We ran DFT-r2SCAN on MnIrB (Amm2) and found that its volume of the unit cell is 483.0 Å³ and its number of formula units Z is 14. When Sr2SeS (P4/mmm) is calculated with PET-OMat-S (machine-learned potential), the volume of the unit cell is 118.5 Å³, the number of formula units Z is 1 and the volume per atom is 29.63 Å³. We ran r2SCAN+rVV10 on RbSn2Br5 (I4/mcm) and found that its volume of the unit cell is 1020 Å³ and its number of formula units Z is 4. When Ca2AuO2Br (R-3m) is calculated with DFT-PBEsol, the volume of the unit cell (hexagonal axes) is 348.5 Å³, the number of atoms in the cell is 18 and the volume per atom is 19.36 Å³.